Calculated properties

| Formula | Space group | Functional | Remark | Result |
|---|---|---|---|---|
| tetragonal Pb4O3Br2 | P42/mcm | DFT-PBE | - | unit cell volume 446.9 Å³; number of atoms in the cell 18 |
| orthorhombic Cs3Na6SbAs2O12 | I222 | PET-OMAD-S (machine-learned potential) | - | conventional cell volume 828.3 Å³; number of formula units Z 2 |
| orthorhombic Sr2Al6O11 | Pnnm | DFT-r2SCAN | - | volume of the unit cell (Z = 4) 899.8 Å³ |
| tetragonal LaNi2GeSb | P4/nmm | DFT-r2SCAN | - | cell volume (10 atoms) 185.7 Å³ |
| trigonal GdAu3O6 | P-3m1 | DFT-HSE06 | - | cell volume V 145.5 Å³; number of atoms in the cell 10; volume per atom 14.55 Å³ |
| tetragonal HoAu2 | I4/mmm | PET-OMat (a learned potential that was trained on PBE), at its own relaxed structure and not DFT's | - | unit cell volume (6 atoms) 125.5 Å³; volume per atom 20.91 Å³ |
| tetragonal Mn4Pd4Ge | I4/mmm | PET-OMat-S (machine-learned potential) | not the ground state | unit-cell volume (Z = 2) 268.4 Å³ |
| cubic LaMn3O4 | Pm-3n | TM | - | unit-cell volume 194.9 Å³; number of atoms in the cell 16 |
| PbNb12Se16 | P-1 | r2SCAN+rVV10 | - | unit-cell volume 605.8 Å³; number of atoms in the cell 29 |
| tetragonal Li4SeO5 | I4/m | DFT-r2SCAN | - | volume of the unit cell 168.8 Å³; number of formula units Z 2 |
| rhombohedral Gd2O3 | R-3c | DFT-PBE | - | cell volume V (hexagonal axes, Z = 6) 466.8 Å³ |
| tetragonal LaRhNiP2 | P4/nmm | DFT-r2SCAN | - | volume of the unit cell 160.4 Å³; number of atoms in the cell 10; volume per atom 16.04 Å³ |
| triclinic C10H6F2N4 | P-1 | r2SCAN+rVV10 | - | unit cell volume (Z = 2) 435.6 Å³ |
| trigonal CdSn2Cl6 | P-31m | DFT-PBEsol | - | unit cell volume (Z = 1) 247.4 Å³ |
| cubic SnBi | Pm-3m | PET-OMat-S (machine-learned potential) | - | cell volume V (2 atoms) 59.28 Å³ |
| CsCdTlCl6 | P312 | DFT-PBEsol | - | unit cell volume (9 atoms) 305.1 Å³ |
| GaAl2P3 | Immm | GFN1-xTB (tight binding) | - | conventional cell volume 212.1 Å³; number of formula units Z 2; volume per atom 17.68 Å³ |
| monoclinic C6H8Br2N2Ni | P2/c | rVV10 | - | conventional cell volume 453.9 Å³; number of atoms in the cell 38 |
| monoclinic Ga2AlN3 | Cm | DFT-PBE | - | unit cell volume 273.2 Å³; number of atoms in the cell 24; volume per atom 11.39 Å³ |
| orthorhombic ZrWSi4 | F222 | DFT (LDA) | - | volume of the conventional unit cell (Z = 4) 348.9 Å³ |
| cubic YHgF3 | Pm-3m | DFT-PBE | - | cell volume (5 atoms) 90.75 Å³ |
| KTlTeO3 | P-3 | DFT-r2SCAN | - | cell volume (12 atoms) 249.2 Å³ |
| hexagonal CsTiBr3 | P63/mmc | MACE-MPA-0 (machine-learned potential) | - | cell volume (10 atoms) 343.1 Å³ |
| rhombohedral SnZn3Se4 | R3m | PET-OMat-S (machine-learned potential) | - | cell volume (hexagonal axes, 24 atoms) 638.5 Å³ |
| cubic Mn2NbAl | Fm-3m | DFT-r2SCAN | - | unit cell volume (Z = 4) 240.6 Å³ |
| tetragonal Mg3SSe2 | I-4m2 | revPBE+D3(BJ) | - | cell volume 298.3 Å³; number of atoms in the cell 12 |
| trigonal Zr3TiPd12 | P-3m1 | DFT-HSE06 | - | cell volume 249.8 Å³; number of atoms in the cell 16 |
| trigonal MgGeN2 | P3m1 | DFT (LDA) | - | unit cell volume (Z = 1) 46.73 Å³; volume per atom 11.68 Å³ |
| monoclinic Cs2Bi4Se7 | P21/m | r2SCAN+rVV10 | - | unit cell volume (Z = 2) 860.1 Å³ |
| hexagonal BeAl2P2 | P63/mmc | r2SCAN+D3(BJ) | - | unit cell volume 167.4 Å³; number of atoms in the cell 10 |
| TiAg | P4/nmm | DFT-r2SCAN | - | unit cell volume (4 atoms) 67.39 Å³ |
| monoclinic Cu2InAlS2Se2 | C2 | DFT-r2SCAN | - | unit cell volume 341.1 Å³; number of atoms in the cell 16; volume per atom 21.32 Å³ |